Computed values

Crystal  Symmetry  Method  Result
Si2CGe  P3m1  PET-OMAD-S (machine-learned potential)  volume of the unit cell 119.7 Å³; number of formula units Z 2; volume per atom 14.97 Å³
SmAsTe  Pnma  GGA-PBEsol  cell volume (12 atoms) 307.4 Å³
titanium silicide (TiSi)  Cmmm  r²SCAN  conventional cell volume 57.72 Å³; number of formula units Z 2
zirconium cobalt nickel silicide (Zr2Co3NiSi4)  C222  GGA-PBEsol  cell volume 264.1 Å³; number of atoms in the cell 20; volume per atom 13.21 Å³
Mo2VN3  Amm2  SevenNet-0 (machine-learned potential)  volume of the unit cell (12 atoms) 118.4 Å³
intermetallic CrCo2  P6_3/mmc  SG4  unit-cell volume (6 atoms) 61.94 Å³
rubidium sodium platinum carbide (RbNa3Pt2C4)  P2_1/m  r2SCAN+rVV10  cell volume V 391.0 Å³; number of formula units Z 2; volume per atom 19.55 Å³
intermetallic Li5Pt4  P-3m1  GGA-PBEsol  conventional cell volume (Z = 1) 124.6 Å³; volume per atom 13.85 Å³
lithium silver chloride (Li2AgCl3)  P-3m1  r²SCAN  volume of the conventional unit cell 110.4 Å³; number of formula units Z 1
intermetallic ZrAg5  P4/mmm  PET-MAD-S 1.6 (machine-learned potential)  unit-cell volume 110.0 Å³; number of formula units Z 1
PbSi4C5  P3m1  PET-OMAD-S (machine-learned potential)  cell volume (10 atoms) 117.3 Å³
intermetallic BaSr3Zn4In4  Pm  BEEF-vdW  cell volume 347.6 Å³; number of formula units Z 1; volume per atom 28.97 Å³
intermetallic Pd8Au3  C2/m  EAM (force field)  unit cell volume (Z = 2) 337.1 Å³
MoTeSe  Pnnm  r²SCAN  unit cell volume 293.4 Å³; number of atoms in the cell 12; volume per atom 24.45 Å³
intermetallic PdPt4  C2/m  OFR2  volume of the unit cell 150.0 Å³; number of atoms in the cell 10; volume per atom 15.00 Å³
intermetallic Ti5Mn4  P-3m1  r²SCAN  volume of the unit cell 133.1 Å³; number of formula units Z 1
TaNi  P4/nmm  r2SCAN+rVV10  unit cell volume 56.51 Å³; number of formula units Z 2
Zr2Si  I4/mcm  SevenNet-l3i5 (machine-learned potential)  cell volume 234.1 Å³; number of atoms in the cell 12
cesium strontium fluoride (Cs2SrF4)  I4/mmm  r2SCAN+rVV10  volume of the conventional unit cell (Z = 2) 327.3 Å³
barium actinium niobium oxide (Ba2AcNbO6)  Fm-3m  GGA-PBEsol  volume of the conventional unit cell (Z = 4) 674.4 Å³
ordered Sn0.5Ge0.5  Amm2  r²SCAN  unit-cell volume (16 atoms) 371.0 Å³
palladium indium gallium telluride (PdInGaTe3)  P3m1  GGA-PBEsol  volume of the conventional unit cell 148.0 Å³; number of atoms in the cell 6; volume per atom 24.66 Å³
B2O3  R32  HSE  unit cell volume (hexagonal axes, 45 atoms) 684.5 Å³
KLiSeO4  Cc  r²SCAN  volume of the conventional unit cell (28 atoms) 423.1 Å³